Calculated properties

r2SCAN with HSE06 band edges gives As on Cu's site in Cu6Hg3As4S12 (space group R3) (site 9b at 0.03 0.6 0, in the growth that favours it most) (remark: further charges may be stable) a formation energy at the VBM for charge state +2 of 1.11 eV, a formation energy at the VBM for charge state +1 of 1.42 eV and a formation energy at the VBM for charge state 0 of 1.80 eV.
r2SCAN+rVV10 with HSE06 band edges gives Fm-3m LiF(100) on Cmcm AgCuS(010) a barrier height for holes going from LiF to AgCuS of -3.56 eV and a barrier height for electrons going from AgCuS to LiF of 7.16 eV.
r²SCAN gives EuGaPt (space group Pnma, no. 62) a density of states at the Fermi level of 0.98 per eV per atom.
r2SCAN with spin–orbit coupling gives CuNbN2 (space group R-3m) (remark: The undoped crystal's own electrons and holes change the coefficient by 10 μV/K or more up to 10¹⁸ per cm³ at 600 K and up to 10¹⁹ at 900 K, and the second set's often at heavier doping and lower temperature too. Those values hang on the gap, and on giving electrons and holes the same relaxation time. r2SCAN usually makes a gap too narrow. HSE06 gives these bands a gap of 1.12 eV) a number density of carriers of each sign without doping at 300 K of 3e+15 cm^-3, a number density of carriers of each sign without doping at 600 K of 6.3e+17 cm^-3 and a number density of carriers of each sign without doping at 900 K of 6.5e+18 cm^-3.
r2SCAN+rVV10 gives C₁₂H₁₂GdNaO₁₂ (space group C222₁, no. 20) a shortest H–O bond length of 0.97 Å, a shortest H–C bond length of 1.08 Å, a shortest C–O bond length of 1.25 Å, a shortest C–C bond length of 1.38 Å, a shortest Gd–O bond length of 2.31 Å and a shortest Na–O bond length of 2.31 Å.
r²SCAN predicts that the 121Sb Mössbauer spectrum of Ba₂O₂SbSe₂ (space group I4/mmm, no. 139) has a Sb Mössbauer isomer shift with respect to InSb of -3.52 mm/s, a Sb Mössbauer quadrupole coupling constant e²qQ of 7.38 mm/s, a principal EFG component Vzz at the Sb site of -16.8 ×10²¹ V/m² and an antimony electric field gradient (EFG) asymmetry parameter of 0.00.
r²SCAN predicts that BaCuCmS₃ (space group Cmcm, no. 63) has a hole effective mass along the a axis of 0.81 m_e, a mh* along c of 1.9 m_e and a hole effective mass along [010] of 2.3 m_e.
r2SCAN+U predicts that BaNi₂O₇Sn₂ (space group I4/mmm, no. 139) has a ∂Eg/∂p of 57.4 meV/GPa, a computed band-gap deformation potential dE_g/d ln V of -9.50 eV, a computed dE_g^dir/d ln V of -9.50 eV, a relative change in magnetic moment per unit volumetric strain, (dM/M)/(dV/V) of 0.08 and a K of 165 GPa.